First-principles data

| crystal | symmetry | system | theory | remark | result |
|---|---|---|---|---|---|
| TiNbSn₄ | No. 140 | - | r²SCAN | - | mean density of states in a window of roughly ±0.4 eV centred on E_F 0.565 states/eV per atom |
| NaScTe₂ | No. 166 | - | r2SCAN+rVV10 shifted to the HSE06 gap | - | computed offset of the absorption onset above the band gap 0.74 eV; direct absorption edge (α = 10 μm⁻¹) 2.27 eV; optical absorption coefficient for vertical transitions at a wavelength of 589 nm 0.00 per μm; photovoltaic efficiency limit of a 0.5 μm film from direct optical transitions 11.5 % |
| EuNi₂Sb₂ | No. 139 | - | HSE | doubtful: it includes the strain energy of another functional's geometry | formation energy per atom -0.65 eV atom⁻¹ |
| Zr4InC2As | P-6m2 | - | r²SCAN | - | EFG tensor eigenvalue V_zz for As -4.91 ×10²¹ V/m²; electric field gradient asymmetry η at the arsenic nucleus 0.00; magnitude of the As quadrupole coupling constant 36.9 MHz; As NQR frequency ν_NQR (highest line) 18.5 MHz |
| alpha-MoO3 | Pnma | - | GGA-PBEsol | - | NAC-corrected ω_max at Γ 1039 cm^-1 |
| Pt₅Ni₄Co | No. 123 | - | PBEsol+DMFT | - | maximum dynamically screened moment of a d shell in the paramagnetic state 1.226 Bohr magnetons; largest unscreened (instantaneous) d-shell local moment 1.774 Bohr magnetons; mass enhancement m*/m 1.919 |
| CuP₂VS₆ | No. 13 | - | BEEF-vdW | not the ground state | mean density of states in a window of roughly ±0.4 eV centred on E_F 0.548 states/eV per atom; spin polarization P close to the Fermi level 40.43 %; highest spin moment of any atom 1.964 Bohr magnetons |
| FeNi₂Sn₃ | No. 65 | double counting: fixed, bands: pbesol, kelvin: 600 | PBEsol+DMFT at 600 K with a fixed double counting | - | share of the density of states projected onto magnetic ions at the poorer gap edge in dynamical mean-field theory (0 if there is no gap or a wide band sets it) 0.00 % |
| Rb₄NiF₆ | No. 167 | - | HSE | - | computed direct gap E_g^dir 6.08 eV |
| thiospinel MgCr₂S₄ | - | - | r²SCAN | - | average vibrational frequency of the magnesium atoms 265 cm^-1; average vibrational frequency of the chromium atoms 236 cm^-1; average vibrational frequency of the sulfur atoms 266 cm^-1 |
| LaMnCo2 | R-3m | - | r2SCAN + SOC | - | Co orbital moment for magnetization along the c axis 0.074 Bohr magnetons; orbital moment μ_L of Co for spins parallel to the a axis 0.073 Bohr magnetons |
| FrCl | Pm-3m | - | r2SCAN+rVV10 shifted to the HSE06 gap | - | direct absorption edge (α = 10 μm⁻¹) 6.84 eV; optical absorption coefficient for vertical transitions at a wavelength of 589 nm 0.00 per μm; photovoltaic efficiency limit of a 0.5 μm film from direct optical transitions 0.0 % |
| Zr₂MgAl | No. 47 | on the lattice of Zr2ZnAl | HSE | - | mean density of states in a window of roughly ±0.2 eV centred on E_F 0.561 states/eV per atom; ⟨v_F⟩ 3.677 10⁵ m/s |
| HfPd4Al5 | P4/mmm | - | r²SCAN | - | lightness in the CIE L*a*b* color space 77; CIELAB a* 3; b* coordinate in CIELAB colour space 11; CIELAB chroma C* 11 |
| WSTe | No. 160 | - | HSE06+D3(BJ) | - | computed E_gap 1.07 eV |
| YHOSe | No. 11 | - | r2SCAN+D3(BJ) | doubtful | m_h* (harmonic average over directions) 0.853 m_e |
| Li₄HfS₄ | No. 12 | - | r²SCAN | - | computed smallest same-k valence-to-conduction gap with SOC 1.77 eV |
| BiZnCoO5 | P21/c | - | r2SCAN+U | - | EFG tensor eigenvalue V_zz for Bi -15.6 ×10²¹ V/m²; electric field gradient asymmetry η at the bismuth nucleus 0.45; magnitude of the Bi quadrupole coupling constant 159 MHz; Bi NQR frequency ν_NQR (highest line) 26.1 MHz; EFG tensor eigenvalue V_zz for Zn 6.23 ×10²¹ V/m²; electric field gradient asymmetry η at the zinc nucleus 0.21 |
| PtTiO₄ | No. 109 | electrons | HSE06 + SOC | - | maximum S²σ/τ at room temperature 7.7 ×10¹⁰ W/(m K² s); maximum S²σ/τ at 600 K 18 ×10¹⁰ W/(m K² s); maximum S²σ/τ at 900 K 30 ×10¹⁰ W/(m K² s) |
| MgBrCl | No. 11 | - | r2SCAN+rVV10 | - | n(Br 4p) per atom summed over filled states 5.7; barycentre of the filled part of the Br 4p band referenced to the valence band edge E_v -1.34 eV; n(Cl 3p) per atom summed over filled states 5.7; barycentre of the filled part of the Cl 3p band referenced to the valence band edge E_v -2.18 eV |
| Zr₄ZnGa₃ | No. 25 | - | r2SCAN with the coupling to phonons | - | electronic heat capacity coefficient γ_el (r2SCAN functional) 15.86 mJ/(mol K²) |
| BaCuScTeSe2 | Cmcm | - | r2SCAN+rVV10 and r2SCAN | - | mean polar LO phonon energy 22 meV |
| AgHg₂InS₄ | No. 121 | (110) slab, Hg₂S₂-terminated, with AgInS₂ beneath, from the bulk band edges | r2SCAN+rVV10 | - | CBM depth below vacuum 5.72 eV |
| Hg₃STe₂ | No. 44 | (100) slab, 11.2 Å film | vdW-DF-cx | - | computed smallest valence-to-conduction band gap at the same k-point 0.416 eV |